DFT results

Sc2SeP (space group P63/mmc); HSE; density of states within about 0.2 eV of the Fermi level: 0.379 states/eV per atom